Within HSE06 with spin–orbit coupling, electrons in LiN3·H2O (P63/mcm) is found to have a peak relaxation-time-normalized power factor at 300 K of 8.0 ×10¹⁰ W/(m K² s), a peak relaxation-time-normalized power factor at 600 K of 20 ×10¹⁰ W/(m K² s) and a peak relaxation-time-normalized power factor at 900 K of 26 ×10¹⁰ W/(m K² s).

Holes in BiGaSe3 (Ama2) was studied in HSE06 with spin–orbit coupling, where its peak relaxation-time-normalized power factor at 300 K equals 14 ×10¹⁰ W/(m K² s), its peak relaxation-time-normalized power factor at 600 K equals 25 ×10¹⁰ W/(m K² s) and its peak relaxation-time-normalized power factor at 900 K equals 33 ×10¹⁰ W/(m K² s).

Within HSE06 with spin–orbit coupling, p-type conduction in CaMg₃Si₄O₁₂ (C2) is found to have a peak relaxation-time-normalized power factor at 300 K of 15 ×10¹⁰ W/(m K² s), a peak relaxation-time-normalized power factor at 600 K of 19 ×10¹⁰ W/(m K² s) and a peak relaxation-time-normalized power factor at 900 K of 20 ×10¹⁰ W/(m K² s).

Conduction electrons in K₂SbF₅ (Cmcm) was studied in r²SCAN with spin–orbit coupling, where its peak relaxation-time-normalized power factor at 300 K equals 6.9 ×10¹⁰ W/(m K² s), its peak relaxation-time-normalized power factor at 600 K equals 20 ×10¹⁰ W/(m K² s) and its peak relaxation-time-normalized power factor at 900 K equals 34 ×10¹⁰ W/(m K² s).

P-type conduction in AgGaTeSe (Cc) was studied in HSE06 with spin–orbit coupling, where its peak relaxation-time-normalized power factor at 300 K equals 6.6 ×10¹⁰ W/(m K² s), its peak relaxation-time-normalized power factor at 600 K equals 21 ×10¹⁰ W/(m K² s) and its peak relaxation-time-normalized power factor at 900 K equals 34 ×10¹⁰ W/(m K² s).

Within r²SCAN with spin–orbit coupling, p-type conduction in chalcopyrite CuAlS₂ (I4̄2d) is found to have a peak thermoelectric power factor per relaxation time at 300 K for a thermopower magnitude of 100 μV/K or more of 12 ×10¹⁰ W/(m K² s).

Conduction electrons in Sr₂PtHfO₆ (C2/m) was studied in r²SCAN with spin–orbit coupling, where its peak relaxation-time-normalized power factor at 300 K equals 25 ×10¹⁰ W/(m K² s), its peak relaxation-time-normalized power factor at 600 K equals 57 ×10¹⁰ W/(m K² s) and its peak relaxation-time-normalized power factor at 900 K equals 88 ×10¹⁰ W/(m K² s).

P-type conduction in ScAlWO₆ (P3̄1c) was studied in HSE06 with spin–orbit coupling, where its peak relaxation-time-normalized power factor at 300 K equals 22 ×10¹⁰ W/(m K² s), its peak relaxation-time-normalized power factor at 600 K equals 40 ×10¹⁰ W/(m K² s) and its peak relaxation-time-normalized power factor at 900 K equals 46 ×10¹⁰ W/(m K² s).